Calculated properties

| Formula | Symmetry | Functional | Canting angle [°] | Weak moment per magnetic atom [μB] |
|---|---|---|---|---|
| FeMoF₆ (iron molybdenum fluoride) | No. 13 | r2SCAN+U with spin-orbit coupling | 0.48 | 0.036 |